r²SCAN+U predicts that Na3FeF6 [P21/c] has a bulk modulus B of 53 GPa.
r²SCAN with spin–orbit coupling predicts that W3MnB3 [Cmcm, No. 63] has a local orbital moment on Mn for spin quantisation along the a axis of 0.123 Bohr magnetons and a Mn orbital magnetic moment (spin quantization axis along b) of 0.079 Bohr magnetons.
r2SCAN meta-GGA gives TiFeCuAl [F-43m, No. 216] a L* of 74, a color coordinate a* of 0.00, a CIE b* of -2 and a C* value in CIELAB color space of 2.
r2SCAN meta-GGA gives TaCu2Al [P4/mmm, No. 123] (in the unit cell of TaRh2Al) a softest optical mode frequency at q = 0 (negative if unstable) of 124.3 cm⁻¹.
r2SCAN meta-GGA predicts that clinohedrite (CaZnSiO4·H2O) has a slope of Eg versus pressure of 51.9 meV/GPa, a calculated volumetric deformation potential of the energy gap of -4.94 eV, a calculated direct band gap deformation potential ∂Eg,dir/∂ln V of -4.94 eV and a K of 95.2 GPa.
r²SCAN+rVV10 predicts that Ba3Te2S [Immm] has an energy above hull (E_hull) of 40 meV atom⁻¹, a cohesive energy of 4.65 eV per atom, a mass density of 4.89 g cm⁻³ and a formation energy E_f calculated with spin–orbit coupling (SOC) of -2.181 eV per atom.
r²SCAN with spin–orbit coupling gives mobile electrons in Ba3Ga2Sb4 [C2/m, No. 12] (remark: The undoped crystal's own electrons and holes change the coefficient by 10 μV/K or more up to 10²⁰ per cm³ at 300 K, up to 10²⁰ at 600 K and up to 10²¹ at 900 K, and the second set's often at heavier doping and lower temperature too. Those values, of which some even have their sign reversed, hang on the overlap, and on giving electrons and holes the same relaxation time. r2SCAN can close a real gap. HSE06 gives these bands no gap) a 900 K Seebeck coefficient when doped to 1e+18 carriers per cubic centimeter of 2 uV/K, a 900 K Seebeck coefficient when doped to 1e+19 carriers per cubic centimeter of 1 uV/K, a 900 K Seebeck coefficient when doped to 1e+20 carriers per cubic centimeter of -4 uV/K and a 900 K Seebeck coefficient when doped to 1e+21 carriers per cubic centimeter of -25 uV/K.
r2SCAN meta-GGA predicts that the (101) surface of HfTaSn [I4/mmm] (ending in Hf over Ta) has an electron work function of 3.93 eV.
r2SCAN meta-GGA predicts that AuCrSnS3 [Cmcm, No. 63] has a ΔE to next VB (same spin) of 0.00 eV.
r2SCAN meta-GGA gives Tb(IO3)3 [P2_1/c, No. 14] (remark: 4f levels left out) a calculated direct band gap of 4.08 eV, a calculated Eg (with SOC) of 3.97 eV and a calculated minimum direct band gap with spin-orbit coupling of 3.99 eV.
DFT (PBEsol) predicts that Co2FeSi [Fm-3m, No. 225] has an atomic volume of 10.7 Å3/atom.
SevenNet-0 (machine-learned potential) predicts that LaYPt4Ga4 [P4/nmm, No. 129] (2/2 superlattice) has a bulk modulus B of 107 GPa.
MACE-MPA-0 (machine-learned potential) gives PdAuAl4 [P4/mmm, No. 123] an atomic volume of 18.0 Å3/atom.
r²SCAN+rVV10 predicts that In3Se2S2 [C2/m, No. 12] has a bulk modulus B of 41 GPa.
r²SCAN+rVV10 predicts that In2AlAsSe3 [Cm, No. 8] (remark: without LO-TO splitting) has a highest phonon wavenumber at q = 0 (without LO–TO splitting) of 417 cm⁻¹.
r2SCAN meta-GGA gives MoAs (molybdenum monoarsenide) [Cmcm, No. 63] a bulk modulus B of 191 GPa.
r2SCAN meta-GGA predicts that Zr6P2N [C2/m, No. 12] has an average Bader volume per Zr atom of 17.3 Å³, an average Bader volume per P atom of 22.4 Å³ and an average Bader volume per N atom of 12.4 Å³.
HSE06 hybrid DFT gives a Mn-on-Ge substitution in CdGeN2 (cadmium germanium nitride) [I-42d, No. 122] a (+1/0) level relative to the valence band maximum of 1.55 eV, a (+1/0) level's depth below the conduction band minimum of 0.47 eV, a (0/-1) level relative to the valence band maximum of 1.99 eV and a (0/-1) level's depth below the conduction band minimum of 0.03 eV.
r²SCAN+rVV10 with HSE06 band edges predicts that Ge on Se's site in Tl2GeSe3 [P-1] (site 2i at 0.48 0.6 0.74) (remark: further charges may be stable) has a 0–0 transition energy for electron capture starting from charge state +1 of 0.89 eV, a reorganization energy for electron capture by the q = +1 defect of 0.25 eV, an average phonon energy for electron capture in charge state +1 of 14 meV, a lower limit on the Huang–Rhys factor for electron capture by a center of charge +1 of 18.2, a configuration-coordinate crossing-point barrier for electron capture by the +1 charge state of 0.41 eV and a PL peak position for radiative electron capture by the +1 charge state of 0.64 eV.
r²SCAN shifted to the HSE06 gap gives CuCrSnS4 [Imma] a calculated energy difference ΔE (absorption onset minus band gap) of 0.18 eV, an E_onset (direct absorption, α = 10/μm) of 2.33 eV, an α at 589 nm (direct transitions only) of 4.7 per μm and an ideal solar cell efficiency η (thickness L = 0.5 μm, direct absorption) of 27.6 %.
HSE06 with spin–orbit coupling predicts that mobile electrons in ZnIr2Se4 [Fd-3m, No. 227] has a maximum S²σ/τ at 300 K for abs(S) ≥ 100 μV/K of 13 ×10¹⁰ W/(m K² s).
HSE06 hybrid DFT gives the complex formed by a Cl-on-Se substitution and a N-on-Se substitution in ZnSe (zinc selenide) a complex binding energy for EF at the VBM (positive = bound) of 0.49 eV, a complex binding energy for EF at midgap (positive = bound) of 0.49 eV, a complex binding energy for EF at the CBM (positive = bound) of 0.49 eV and a complex binding energy for neutral pair from neutral constituents (positive = bound) of 2.91 eV.
r²SCAN+rVV10 gives C11H10Cl2CuIN2S2 [P-1, No. 2] a m*_DOS (electrons) of 15 m_e, a Nc at 300 K of 1.5e+21 cm⁻³, an energy separation between the two lowest conduction bands of 0.00 eV, a hole density-of-states effective mass of 17 m_e, a valence-band effective DOS at 300 K of 1.7e+21 cm⁻³ and a ΔE(VB1–VB2) of 0.07 eV.
r²SCAN+rVV10 predicts that KSmP2S6 [P2_1, No. 4] (remark: 4f moments left out) has a magnetization M of 0.00 μB/atom.